First-principles data

- RhSbTe (space group P2₁3, No. 198): r²SCAN total spin moment per formula unit 0.00 μB
- Sc₂ZrH₆ (space group I4/mmm, No. 139): r²SCAN total magnetic moment 0.00 μB/formula unit
- Ba₅Nb₄O₁₅ (space group P3̄m1, No. 164): r2SCANh net moment per formula unit 0.00 μB
- Mn₂CSb (space group P6₃/mmc, No. 194): OFR2 (remark: another spin order may be lower) total magnetic moment 4.68 μB/formula unit